{"formula": "Mg₂Rh₃Zn intermetallic", "sg": "Cmmm", "xc": "r2SCAN meta-GGA", "energy above the convex hull [meV per atom]": 0.0, "E_coh [eV atom⁻¹]": 4.00, "electronic density of states at the Fermi level N(EF) [per eV per atom]": 0.48, "Sommerfeld parameter γ from the bare DOS at EF [mJ/(mol K²)]": 6.78, "D_calc [g/cm3]": 8.24}
{"formula": "Al₃BS₆", "sg": "P6₃", "xc": "r2SCAN, quasi-harmonic to first order, at constant pressure, with the electrons' part, if any", "heat capacity at constant pressure at 300 K (r2SCAN) [J/(mol K)]": 201}
{"formula": "NiCu₆Sn intermetallic", "sg": "Pmmn", "xc": "PET-MAD, harmonic, on a structure that the potential relaxed and DFT didn't", "upper-to-lower edge frequency ratio of the lowest phonon band gap (machine-learning potential, 1 if no gap)": 1, "zero-point energy from a machine-learned potential [meV per atom]": 30.5, "vibrational contribution to the entropy at T = 298 K (ML potential) [J/(mol K)]": 263.2}
{"formula": "lanthanum nickel iridium arsenide (La₂NiIr₄As₃)", "sg": "P-4m2", "xc": "r2SCAN meta-GGA", "energy above the convex hull [meV per atom]": 26, "E_coh [eV atom⁻¹]": 5.76, "electronic density of states at the Fermi level N(EF) [per eV per atom]": 0.37, "Sommerfeld parameter γ from the bare DOS at EF [mJ/(mol K²)]": 8.7, "D_calc [g/cm3]": 12.16, "formation enthalpy with spin-orbit coupling [eV atom⁻¹]": -0.786}
{"formula": "Cr₂ZnGa intermetallic", "sg": "I4/mmm", "xc": "PBEsol+DMFT", "electronic specific heat coefficient [mJ/(mol K²)]": 7.972}
{"formula": "C₄H₁₁GaN₂S₂", "sg": "P2₁/c", "xc": "r2SCAN+rVV10", "phonon contribution to the entropy (T = 50 K) [J/(mol K)]": 28, "phonon contribution to the entropy (T = 100 K) [J/(mol K)]": 72, "phonon contribution to the entropy (T = 200 K) [J/(mol K)]": 148, "phonon contribution to the entropy (T = 298 K) [J/(mol K)]": 212, "phonon contribution to the entropy (T = 600 K) [J/(mol K)]": 372, "phonon contribution to the entropy (T = 1000 K) [J/(mol K)]": 544}
{"formula": "Cr4NiGa3", "sg": "P-4m2", "case": "double counting: fixed, bands: pbesol, kelvin: 600", "xc": "PBEsol+DMFT at 600 K with a fixed double counting", "magnetic-ion contribution to the states at the poorer edge of the DMFT gap (0 if there is no gap or a wide band sets it) [%]": 0.00, "electronic heat capacity coefficient by DMFT [mJ/(mol K²)]": 72}
{"formula": "calcium zinc aluminum germanide (Ca₂Zn₃AlGe₄)", "sg": "P-4m2", "xc": "r2SCAN meta-GGA", "energy above the convex hull [meV per atom]": 59, "E_coh [eV atom⁻¹]": 3.12, "electronic density of states at the Fermi level N(EF) [per eV per atom]": 0.16, "Sommerfeld parameter γ from the bare DOS at EF [mJ/(mol K²)]": 3.7, "D_calc [g/cm3]": 5.05}